DFT results

α-Mg2V2O7 in P21/c was studied in HSE06, where its volume of the unit cell (Z = 4) equals 515.9 Å³.
Within LDA, ordered In0.6Al0.4As0.2Sb0.8 in R3m, #160 is found to have a conventional cell volume (hexagonal axes) of 911.5 Å³, a number of atoms in the cell of 30 and a volume per atom of 30.38 Å³.
Fe9MnPtPd in Pm, #6 was studied in PBEsol, where its unit-cell volume (Z = 1) equals 143.0 Å³.
Within SG4, CaAu2 in Imma is found to have a volume of the conventional unit cell (12 atoms) of 260.7 Å³.
Within HSE06, CuGa3Sb2Te2 in P-4m2 is found to have a unit-cell volume of 226.5 Å³ and a number of formula units Z of 1.
Within PET-OMAD-S (machine-learned potential), MgCdW2O6 in Pmn21 is found to have a unit-cell volume (20 atoms) of 215.6 Å³ and a volume per atom of 10.78 Å³.
Within HSE06, Li8TaNb7O24 in R3 is found to have a cell volume (hexagonal axes) of 1262 Å³ and a number of formula units Z of 3.
Within LDA, rock-salt HfC in Fm-3m is found to have a unit cell volume (8 atoms) of 95.52 Å³.